r2SCAN gives B₃W₂ in Imm2 a cell volume (Z = 2) of 97.00 Å³.
r2SCAN gives SnTa in P2₁3 a volume of the unit cell of 159.1 Å³, a number of atoms in the cell of 8 and a volume per atom of 19.89 Å³.
r2SCAN gives AgCs₄H₃ in Pm3̄m a volume of the conventional unit cell of 321.3 Å³ and a number of formula units Z of 1.
rVV10 gives S₄SeSn₂Te₃W₂ in P3m1 a conventional cell volume of 298.6 Å³ and a number of atoms in the cell of 12.
PET-MAD-S 1.6 (machine-learned potential) predicts that H₈InLi₃N₄ in I4̄ has a conventional cell volume of 345.4 Å³, a number of atoms in the cell of 32 and a volume per atom of 10.79 Å³.
r2SCAN predicts that LiH₂PO₄ (lithium dihydrogen phosphate) in Fdd2 has a unit cell volume (64 atoms) of 581.8 Å³.
PBEsol predicts that AlCo₂Ga₅Ti₄ in I4mm has a cell volume V of 334.6 Å³ and a number of formula units Z of 2.
PBEsol predicts that AuNiPd₄Sn₄ in Pm has a cell volume V of 183.1 Å³ and a number of atoms in the cell of 10.
PBEsol predicts that zinc-blende magnesium selenide has a cell volume V (8 atoms) of 209.2 Å³.
r2SCAN gives Li31MnO8SeCl15 in P2 a unit cell volume (Z = 1) of 754.9 Å³.
BEEF-vdW gives Zr3HfAl8 in P3m1 a volume of the conventional unit cell of 211.0 Å³, a number of formula units Z of 1 and a volume per atom of 17.59 Å³.
r2SCAN predicts that Ba2Zn3 in P-3m1 has a cell volume of 163.7 Å³ and a number of atoms in the cell of 5.
HSE06 gives AuIr₃ in R3̄m a unit cell volume (hexagonal axes, 12 atoms) of 177.4 Å³ and a volume per atom of 14.78 Å³.
r2SCAN+U gives CsF₄Mn in Pbam a cell volume of 200.9 Å³, a number of atoms in the cell of 12 and a volume per atom of 16.74 Å³.
PET-MAD-S 1.6 (machine-learned potential) predicts that Ag₄Ba₂GeSn₃ in Amm2 has a unit cell volume of 521.6 Å³, a number of atoms in the cell of 20 and a volume per atom of 26.08 Å³.
MACE-MPA-0 (machine-learned potential) gives zinc-blende GaSb in F-43m a cell volume V of 238.7 Å³ and a number of formula units Z of 4.